Crystal; Space group; System; Method; Remark; Adsorption energy of atomic nitrogen at the GGA-RPBE level [eV]
Ba3O2Br; P-3m1; (01-12) surface; RPBE; -; -0.59
LaRu2Si; Cmcm; -; RPBE; −0.82 eV and −0.68 eV on other faces; -0.96
Li4BaZn; P-6m2; (10-10) surface; RPBE; -; -0.82